Simulation summary

Crystal  Symmetry  Method  Lowest photon energy hν with α ≥ 10 μm⁻¹ [eV]  Spectral reflectance at 589 nm [%]  Real refractive index (589 nm)  Extinction coefficient κ (λ = 589 nm)  Real refractive index (193 nm)  Extinction coefficient κ (λ = 193 nm)
Ca$_4$SbTe$_2$Br  Cccm, orthorhombic  r²SCAN  2.397  24.84  2.974  0.190  1.730  1.837